At the r²SCAN+rVV10 level, amorphous Si0.83Zr0.17O2 (remark: a learned potential made the glass) shows a cv (harmonic, 500 K) of 0.845 kJ/(kg K) and a cv (harmonic, 600 K) of 0.897 kJ/(kg K).

According to DFT (r2SCAN), ScSi4B18C in C2/m (evaluated at temperature T = 600 K) has an a-axis κph within one 100 nm crystallite of 5.2 W/(m·K), a b-axis lattice thermal conductivity of a single 100 nm grain of 4.1 W/(m·K) and a phonon thermal conductivity in the c direction inside one 100 nm grain of 5.1 W/(m·K).